First-principles data

A neutral chromium antisite on the titanium site (Cr_Ti) (site 2 of 2) in Ti4VCrN6 (#12) (24-atom cell, μ_i = μ_i(pure element)) was studied in HSE06 (remark: doubtful: it includes the strain energy of another functional's geometry), where its energy of formation equals 2.28 eV.
Within r2SCAN, a neutral silver vacancy defect (Vac_Ag) in SrAg2Si2 (#139) (Ag-rich) is found to have an energy of formation of 1.20 eV.
A neutral indium antisite on the zinc site (In_Zn) in Au2Zn2In (#127) (30-atom cell, μ_i = μ_i(pure element)) was studied in LDA (remark: doubtful: it includes the strain energy of another functional's geometry), where its energy of formation equals -0.04 eV.
A neutral Al-on-Co antisite in Co2AlGe (P4/mmm) (32-atom cell, from the pure elements) was studied in LDA (remark: doubtful: it includes the strain energy of another functional's geometry), where its energy of formation equals 1.87 eV.
Within r2SCAN, a neutral calcium antisite on the platinum site (Ca_Pt) (4-fold site) in Ca2Pt3CuAl4 (#115) (30-atom cell, μ_i = μ_i(pure element)) is found to have an energy of formation of 3.86 eV.
Within HSE06, a neutral nickel vacancy defect (Vac_Ni) in Y2IrNi (#225) (32-atom cell, μ_i = μ_i(pure element)) (remark: doubtful: it includes the strain energy of another functional's geometry) is found to have an energy of formation of 0.19 eV.
A neutral zinc vacancy defect (Vac_Zn) (4-fold site) in RbZn4P3 (#166) (32-atom cell, μ_i = μ_i(pure element)) was studied in r2SCAN (remark: doubtful), where its energy of formation equals 1.25 eV.
Within r2SCAN+rVV10, a neutral antimony vacancy defect (Vac_Sb) in ordered Sb2Se1.5S1.5 (#11) (2e (0.68, 0.25, 0.53), Sb-rich environment) is found to have an energy of formation of 2.23 eV.